| compound | space group | method | remark | result |
|---|---|---|---|---|
| NaBF4 | I-4 | r2SCAN | - | cell volume V 145.9 Å³; number of formula units Z 2 |
| Ba8In6O17 | C2/m | r2SCAN | - | volume of the conventional unit cell 1099 Å³; number of atoms in the cell 62 |
| Ti3La4O12 | R-3 | r2SCAN | - | cell volume V (hexagonal axes) 702.2 Å³; number of formula units Z 3 |
| Ni | Im-3m | PBE | - | unit-cell volume (2 atoms) 21.98 Å³; volume per atom 10.99 Å³ |
| HfAuSiAs | P4/nmm | r2SCAN | - | volume of the unit cell (Z = 2) 142.9 Å³ |
| C40 VSi2 | P6422 | PBEsol | - | cell volume V 112.0 Å³; number of atoms in the cell 9 |
| Th4Ge3S | I4/mmm | r2SCAN+rVV10 | - | cell volume 431.5 Å³; number of formula units Z 2 |
| InScSe3 | Fddd | r2SCAN+rVV10 | - | conventional cell volume 2005 Å³; number of atoms in the cell 80; volume per atom 25.06 Å³ |
| SiH2Br2 | C2/c | r2SCAN+D3(BJ) | - | volume of the conventional unit cell 890.9 Å³; number of atoms in the cell 40 |
| InSiTe3 | P-31m | r2SCAN+rVV10 | - | volume of the conventional unit cell (10 atoms) 312.8 Å³ |
| Y4Sb3O | I-42d | r2SCAN | - | unit cell volume 846.1 Å³; number of atoms in the cell 32 |
| CrWSi4C6 | P3m1 | PBEsol | - | cell volume 130.3 Å³; number of formula units Z 1; volume per atom 10.86 Å³ |
| CdTe | P6422 | PBE | - | cell volume V (Z = 3) 194.1 Å³ |
| ScNi2VO6 | P21/m | PBE+U | - | volume of the conventional unit cell 207.6 Å³; number of atoms in the cell 20 |
| Ti2LiTe4 | Fd-3m | PBEsol | - | unit cell volume 1473 Å³; number of atoms in the cell 56 |
| AlGa2P2Sb | P3m1 | MACE-MPA-0 (machine-learned potential) | - | volume of the unit cell (6 atoms) 140.5 Å³ |
| SrLaAu2P2 | P-3m1 | r2SCAN | - | cell volume V (6 atoms) 137.1 Å³; volume per atom 22.85 Å³ |
| TaSr3O5 | P4/mmm | r2SCAN | - | unit cell volume (9 atoms) 147.7 Å³; volume per atom 16.41 Å³ |
| Rb2SI4 | I4/mmm | HSE06 | - | unit cell volume (14 atoms) 669.0 Å³; volume per atom 47.78 Å³ |
| In7AuBa2 | P-4m2 | PBEsol | - | unit cell volume (Z = 1) 282.1 Å³ |
| Ga3InN4 | P3m1 | r2SCAN | - | conventional cell volume 99.06 Å³; number of formula units Z 1; volume per atom 12.38 Å³ |
| Mn3FeNi2 | P4/mmm | r2SCAN | doubtful: it relaxed to a cell whose proportions differ from the given one's by over 8% | volume of the unit cell (Z = 1) 75.80 Å³ |
| Zn3PbSe2Te2 | R3m | HSE06 | - | cell volume (hexagonal axes) 702.4 Å³; number of atoms in the cell 24 |
| Ga8P4As3Sb | P3m1 | PBEsol | - | cell volume V 352.4 Å³; number of atoms in the cell 16 |